Simulation summary

Se2S in C2, monoclinic | r2SCAN+rVV10 | C44 16.5 GPa | C55 20.6 GPa | C66 5.1 GPa | C15 -9.9 GPa | C25 7.4 GPa | C35 0.4 GPa
NaLiB2N2H10 in P-1 | r²SCAN | C44 9.9 GPa | C55 12.0 GPa | C66 2.9 GPa | C14 -1.1 GPa | C15 -3.0 GPa | C16 2.3 GPa